{"compound": "YRuSb₂ (yttrium ruthenium antimonide)", "space_group": "P4/nmm", "method": "r²SCAN+SOC", "unit cell volume [Å³]": 184.4, "number of atoms in the cell": 8}
{"compound": "MgHfCu4", "space_group": "F-43m", "method": "PET-OMAD-S (machine-learned potential)", "unit cell volume (24 atoms) [Å³]": 334.6}
{"compound": "MnFe2Hf3Sb6", "space_group": "P-31m", "method": "SevenNet-0 (machine-learned potential)", "remark": "doubtful: it relaxed to a cell whose proportions differ from the given one's by over 8%", "unit cell volume (12 atoms) [Å³]": 255.9}
{"compound": "AgCuGa₂Se₄ (silver copper gallium selenide)", "space_group": "I4̄2m", "method": "r2SCAN", "unit cell volume (16 atoms) [Å³]": 372.6}
{"compound": "NbSn₂PtS₈ (niobium tin platinum sulfide)", "space_group": "P2/m", "method": "r²SCAN+D3(BJ)", "unit cell volume [Å³]": 259.4, "number of formula units Z": 1}
{"compound": "Mn₂PdAuSb₂ (manganese palladium gold antimonide)", "space_group": "P4̄m2", "method": "LDA", "unit cell volume [Å³]": 117.9, "number of formula units Z": 1, "volume per atom [Å³]": 19.65}
{"compound": "ZnLa₂VO₆ (zinc lanthanum vanadium oxide)", "space_group": "R3̄", "method": "PBEsol", "unit cell volume (hexagonal axes, Z = 3) [Å³]": 354.4, "volume per atom [Å³]": 11.81}
{"compound": "CsSc₄Zr₂N₇ (cesium scandium zirconium nitride)", "space_group": "R3̄m", "method": "r2SCAN", "unit cell volume (hexagonal axes) [Å³]": 552.7, "number of formula units Z": 3}
{"compound": "NbCo2Al", "space_group": "P4/mmm", "method": "PBEsol", "unit cell volume (Z = 1) [Å³]": 49.70}
{"compound": "Mn5In", "space_group": "Cmmm", "method": "r2SCAN", "remark": "doubtful: it relaxed to a cell whose proportions differ from the given one's by over 8%", "unit cell volume (12 atoms) [Å³]": 193.6}
{"compound": "Sc₂SbFeO₆", "space_group": "Cm", "method": "PBEsol", "unit cell volume (20 atoms) [Å³]": 319.9}
{"compound": "Mo₃Se₂Te₄", "space_group": "P3m1", "method": "rVV10", "unit cell volume [Å³]": 228.5, "number of formula units Z": 1, "volume per atom [Å³]": 25.38}
{"compound": "InBAlN₃", "space_group": "P3m1", "method": "PBE", "unit cell volume (12 atoms) [Å³]": 130.1, "volume per atom [Å³]": 10.84}
{"compound": "WFe4Be2Si", "space_group": "I4/mcm", "method": "r2SCAN", "unit cell volume (Z = 4) [Å³]": 364.5, "volume per atom [Å³]": 11.39}
{"compound": "In3Al2P4Sb", "space_group": "Imm2", "method": "PBEsol", "unit cell volume [Å³]": 497.6, "number of formula units Z": 2, "volume per atom [Å³]": 24.88}
{"compound": "Eu-Hg-Cd compound Eu₂HgCd", "space_group": "Fm3̄m", "method": "PBE", "unit cell volume (16 atoms) [Å³]": 476.6}
{"compound": "Zr₆P₂N", "space_group": "C2/m", "method": "r2SCAN", "unit cell volume [Å³]": 321.8, "number of formula units Z": 2}
{"compound": "Zr3TiTa6Si8", "space_group": "P1", "method": "MACE-MPA-0 (machine-learned potential)", "unit cell volume (18 atoms) [Å³]": 298.5}
{"compound": "Ba-Pb compound BaPb₂", "space_group": "Pnma", "method": "r²SCAN+SOC", "unit cell volume (24 atoms) [Å³]": 920.8}
{"compound": "δ-Pd₂Al₃", "space_group": "P3̄m1", "method": "vdW-DF-cx", "unit cell volume (Z = 1) [Å³]": 79.45}
{"compound": "NaCu2SbS4", "space_group": "I-42m", "method": "HSE06", "unit cell volume [Å³]": 352.2, "number of atoms in the cell": 16}
{"compound": "SnONH", "space_group": "Pnma", "method": "HSE06+D3", "unit cell volume [Å³]": 160.8, "number of formula units Z": 4}
{"compound": "Ba-Sc-Zn compound BaScZn₂", "space_group": "P4/mmm", "method": "r2SCAN", "unit cell volume (4 atoms) [Å³]": 98.49}
{"compound": "FeRuP₂ (iron ruthenium phosphide)", "space_group": "Imm2", "method": "PBEsol", "unit cell volume [Å³]": 99.20, "number of atoms in the cell": 8}